formula & space group & method & remark & result \\
\hline
Ru4PbSi3 & R3 & MACE-MPA-0 (machine-learned potential) & - & volume of the unit cell (hexagonal axes, 24 atoms) 360.0 Å³ \\
La4 N4 O1 Y1 & C2/m, no. 12 & r²SCAN+rVV10 & - & volume of the unit cell (Z = 2) 346.6 Å³; volume per atom 17.33 Å³ \\
Hg3 S2 Te2 Zn1 & R3m, no. 160 & HISS & - & volume of the unit cell (hexagonal axes) 680.3 Å³; number of formula units Z 3 \\
Au3 La2 Si3 & Pmmn, no. 59 & r2SCAN & - & volume of the unit cell (16 atoms) 336.2 Å³; volume per atom 21.01 Å³ \\
Cd1 Mg1 Se2 & R3m, no. 160 & PBE & - & volume of the unit cell (hexagonal axes) 339.9 Å³; number of formula units Z 3 \\
Al1 F1 Se5 Sn2 & P2/m, no. 10 & r²SCAN+rVV10 & - & volume of the unit cell (Z = 8) 1725 Å³ \\
In4AlGaP4As2 & Cm & revPBE & - & volume of the unit cell 621.7 Å³; number of atoms in the cell 24; volume per atom 25.90 Å³ \\
S3 Zr1 & P2$_1$/m, no. 11 & r²SCAN+D3(BJ) & - & volume of the unit cell (Z = 2) 166.5 Å³; volume per atom 20.81 Å³ \\
Ag1 Sn1 & Cmcm, no. 63 & HSE06 & - & volume of the unit cell (Z = 4) 177.4 Å³; volume per atom 22.17 Å³ \\
Mo2 S3 & P2$_1$/m, no. 11 & GFN1-xTB (tight binding) & doubtful: it relaxed to a cell whose proportions differ from the given one's by over 8% & volume of the unit cell (10 atoms) 187.4 Å³ \\
Ag1 As1 In2 Te2 & I-4m2, no. 119 & r2SCAN & - & volume of the unit cell (12 atoms) 385.2 Å³ \\
Na2 O5 W1 Zn1 & P4/nmm, no. 129 & r2SCAN & - & volume of the unit cell (18 atoms) 241.4 Å³ \\